Computed values

1. Ca$_{2}$Zn$_{3}$Si (No. 69): DFT (r2SCAN) lightness in the CIE L*a*b* color space 82, CIELAB a* (+ red, − green) -2, CIELAB b* 10, CIELAB chroma 10
2. Hf$_{2}$ZrNi$_{2}$ (No. 127): DFT (r2SCAN) lightness in the CIE L*a*b* color space 82, CIELAB a* (+ red, − green) -3, CIELAB b* 8, CIELAB chroma 8
3. Mg$_{2}$PdZn$_{3}$ (No. 166): DFT (r2SCAN) lightness in the CIE L*a*b* color space 86, CIELAB a* (+ red, − green) -1, CIELAB b* 7, CIELAB chroma 7
4. Pd$_{2}$Au$_{5}$Zn$_{5}$ (No. 12): DFT (r2SCAN) lightness in the CIE L*a*b* color space 83, CIELAB a* (+ red, − green) 7, CIELAB b* 11, CIELAB chroma 13
5. Pd$_{5}$Pt$_{6}$Al (No. 71): DFT (r2SCAN) lightness in the CIE L*a*b* color space 88, CIELAB a* (+ red, − green) 0.00, CIELAB b* 4, CIELAB chroma 4
6. Sc$_{4}$IrPd$_{2}$Sn (No. 166): DFT (r2SCAN) lightness in the CIE L*a*b* color space 70, CIELAB a* (+ red, − green) 7, CIELAB b* 6, CIELAB chroma 9
7. ScAuSi (No. 189): DFT (r2SCAN) lightness in the CIE L*a*b* color space 75, CIELAB a* (+ red, − green) -2, CIELAB b* 2, CIELAB chroma 3
8. SmCoSi$_{3}$ (No. 107): DFT (r2SCAN) lightness in the CIE L*a*b* color space 79, CIELAB a* (+ red, − green) 0.00, CIELAB b* 1, CIELAB chroma 1
9. ScCoSi3 (I4mm): DFT (r2SCAN) lightness in the CIE L*a*b* color space 81, CIELAB a* (+ red, − green) 1, CIELAB b* 2, CIELAB chroma 2
10. RuRh$_{9}$Pt$_{2}$ (No. 123): DFT (r2SCAN) lightness in the CIE L*a*b* color space 92, CIELAB a* (+ red, − green) 0.00, CIELAB b* 3, CIELAB chroma 3
11. Ca2MgNi3As4 (P-4m2): DFT (r2SCAN) lightness in the CIE L*a*b* color space 60, CIELAB a* (+ red, − green) 5, CIELAB b* -11, CIELAB chroma 12
12. Nb$_{5}$Ru$_{6}$Zn (No. 65): DFT (r2SCAN) lightness in the CIE L*a*b* color space 81, CIELAB a* (+ red, − green) -1, CIELAB b* -2, CIELAB chroma 2
13. RbIBr$_{3}$ (No. 59): r2SCAN+rVV10 lightness in the CIE L*a*b* color space 73, CIELAB a* (+ red, − green) -2, CIELAB b* 3, CIELAB chroma 3
14. Pt$_{2}$CuZn$_{3}$ (No. 164): DFT (r2SCAN) lightness in the CIE L*a*b* color space 85, CIELAB a* (+ red, − green) 4, CIELAB b* 17, CIELAB chroma 18
15. InNb4S8 (P63/mmc): DFT (r2SCAN) lightness in the CIE L*a*b* color space 65, CIELAB a* (+ red, − green) 0.00, CIELAB b* -5, CIELAB chroma 5
16. VNi$_{2}$Pd (No. 139): DFT (r2SCAN) lightness in the CIE L*a*b* color space 87, CIELAB a* (+ red, − green) 0.00, CIELAB b* -2, CIELAB chroma 2
17. Mg$_{5}$Rh$_{2}$Pd (No. 55): DFT (r2SCAN) lightness in the CIE L*a*b* color space 78, CIELAB a* (+ red, − green) -1, CIELAB b* -2, CIELAB chroma 2
18. La$_{3}$Au$_{9}$In$_{2}$ (No. 71): DFT (r2SCAN) lightness in the CIE L*a*b* color space 82, CIELAB a* (+ red, − green) -1, CIELAB b* 12, CIELAB chroma 12
19. CrMn$_{2}$Ir (No. 123): DFT (r2SCAN) lightness in the CIE L*a*b* color space 77, CIELAB a* (+ red, − green) 0.00, CIELAB b* 1, CIELAB chroma 1
20. ScPd4In3 (I4/mmm): DFT (r2SCAN) lightness in the CIE L*a*b* color space 77, CIELAB a* (+ red, − green) -1, CIELAB b* 4, CIELAB chroma 4
21. Ca3Mg7Zn2 (R-3m): DFT (r2SCAN) lightness in the CIE L*a*b* color space 88, CIELAB a* (+ red, − green) 1, CIELAB b* 3, CIELAB chroma 4
22. Y$_{8}$GeSe$_{3}$S$_{3}$ (No. 166): DFT (r2SCAN) lightness in the CIE L*a*b* color space 65, CIELAB a* (+ red, − green) 4, CIELAB b* 11, CIELAB chroma 11
23. Mg$_{3}$Ir (No. 62): DFT (r2SCAN) lightness in the CIE L*a*b* color space 81, CIELAB a* (+ red, − green) 1, CIELAB b* 1, CIELAB chroma 1
24. Cr$_{2}$CAs (No. 166): DFT (r2SCAN) lightness in the CIE L*a*b* color space 80, CIELAB a* (+ red, − green) 0.00, CIELAB b* 5, CIELAB chroma 5
25. Pt2InSe3 (P-3m1): DFT (r2SCAN) lightness in the CIE L*a*b* color space 73, CIELAB a* (+ red, − green) 1, CIELAB b* -1, CIELAB chroma 1
26. Y$_{4}$InSnN$_{2}$ (No. 187): DFT (r2SCAN) lightness in the CIE L*a*b* color space 77, CIELAB a* (+ red, − green) -2, CIELAB b* 6, CIELAB chroma 6
27. Pd$_{5}$In$_{6}$ (No. 71): DFT (r2SCAN) lightness in the CIE L*a*b* color space 77, CIELAB a* (+ red, − green) 1, CIELAB b* 4, CIELAB chroma 4
28. Hf$_{6}$ZnAl$_{2}$ (No. 189): DFT (r2SCAN) lightness in the CIE L*a*b* color space 80, CIELAB a* (+ red, − green) -3, CIELAB b* 6, CIELAB chroma 7
29. PaIrAl (No. 189): DFT (r2SCAN) lightness in the CIE L*a*b* color space 76, CIELAB a* (+ red, − green) 1, CIELAB b* 4, CIELAB chroma 4
30. Ca2Au4Al3Sn (P-4m2): DFT (r2SCAN) lightness in the CIE L*a*b* color space 86, CIELAB a* (+ red, − green) -4, CIELAB b* 11, CIELAB chroma 12
31. Ca$_{3}$Y$_{5}$S$_{8}$ (No. 166): DFT (r2SCAN) lightness in the CIE L*a*b* color space 72, CIELAB a* (+ red, − green) 14, CIELAB b* 79, CIELAB chroma 81
32. Ag$_{3}$BiO$_{4}$ (No. 218): DFT (r2SCAN) lightness in the CIE L*a*b* color space 60, CIELAB a* (+ red, − green) -7, CIELAB b* -7, CIELAB chroma 10